Calculated properties

r2SCAN+rVV10 run on trigonal YAgP2S6 (P-31c) finished: Ag RMS displacement per axis at 0 K = 0.071 Å, Y RMS displacement per axis at 0 K = 0.044 Å, P RMS displacement per axis at 0 K = 0.048 Å, S RMS displacement per axis at 0 K = 0.057 Å
r²SCAN run on SrCuH3 (Cmc21) finished: Cu quadrupolar coupling magnitude = 5.14 MHz, highest Cu NQR frequency = 2.72 MHz
HSE06 run on monoclinic Sr2AgWO6 (C2/m) finished: calculated minimum direct band gap = 2.01 eV, calculated Eg (with SOC) = 1.88 eV
Boltzmann equation in r2SCAN+rVV10 run on rhombohedral ScSbPo3 (R3m), temperature: 300 finished: lattice thermal conductivity (κxx + κyy + κzz)/3 at 300 K (r2SCAN, BTE) = 2.21 W/(m K), minimum over directions of the lattice thermal conductivity (LTC) at 300 K using r²SCAN with a dispersion correction = 1.09 W/(m K), ratio of largest to smallest principal lattice thermal conductivity at 300 K from the phonon Boltzmann equation at the r²SCAN level = 2.55, mean fractional phonon linewidth ⟨Γ/ω⟩ at T = 300 K from vdW-corrected r²SCAN = 1.8 %, off-diagonal share of the lattice thermal conductivity at 300 K from r2SCAN Boltzmann transport = 2.30 %
r²SCAN run on monoclinic Rb2Mg(SeO4)2·6H2O (P2_1/c) finished: distance to the convex hull = 0.0 meV atom⁻¹, E_coh = 3.74 eV per atom, D_calc = 2.71 g/cm3
HSE06 run on monoclinic C6H3ClF3NO (P2_1/c) finished: calculated minimum direct band gap = 4.06 eV, calculated Eg (with SOC) = 4.05 eV
r²SCAN run on ZrTi2Ni9 (R-3m) finished: unscreened free-carrier plasma energy ħω_p = 2.00 eV, lowest bare plasma energy over all polarisations = 1.88 eV, lowest plasmon energy = 15.12 eV, total solar absorptance of an opaque surface = 37 %, visible light transmittance of a 10 nm film = 9 %, energy width ΔE of the hyperbolic window = 0.00 eV
r2SCAN+rVV10 run on orthorhombic ScSbTe3 (Pnma) finished: lattice thermal conductivity κa at 300 K from r2SCAN BTE calculations = 0.78 W/(m K), b-axis lattice thermal conductivity at 300 K from the Boltzmann transport equation with r2SCAN = 2.17 W/(m K), lattice thermal conductivity along the c axis at 300 K (BTE, r2SCAN) = 0.44 W/(m K), mean free path above which phonons carry half of the heat at 300 K (Boltzmann transport, r²SCAN) = 13.7 nm, isotopically pure average lattice thermal conductivity at 300 K (r2SCAN, BTE) = 1.14 W/(m K), four-phonon (4ph) share of scattering among the phonons responsible for heat transport at 300 K from the Peierls–Boltzmann equation in r2SCAN = 12.8 %
r²SCAN run on In3Al4P2As5 (Cm), neutral P-on-As antisite (site 4 of 5), 42-atom cell finished: mean outward NN displacement Δr around the defect = -0.061 Å, greatest distance moved by any host atom = 0.063 Å
r2SCAN+rVV10 run on amorphous indium hafnium tin oxide (Hf/(In+Hf+Sn) = 0.3, Sn/(In+Hf+Sn) = 0.11) (remark: a learned potential made the glass) finished: mean Born effective charge of hafnium = 4.86 e, mean Born effective charge of indium = 3.35 e, mean Born effective charge of oxygen = -2.27 e, mean Born effective charge of tin = 4.04 e
r2SCAN+rVV10 with HSE06 band edges run on triclinic RbSbS2 (P-1), point defect S_Sb, Wyckoff position 2i (0.31, 0.42, 0.85), at the chemical potential limit that most favours the defect finished: formation energy at the VBM for charge state +1 = -0.03 eV, formation energy at the VBM for charge state 0 = 0.75 eV, formation energy at the VBM for charge state -1 = 1.82 eV
r²SCAN run on monoclinic Mg2Pd2Si3 (C2/m) finished: dip position in the reflection spectrum = 600 nm, reflectivity at the dip = 52 %